{"formula": "tetragonal Zn8TeSe2S5", "sg": "#111", "xc": "r2SCAN meta-GGA", "strain at the best simple match to GaAs(001) that keeps its symmetry [%]": 2.0}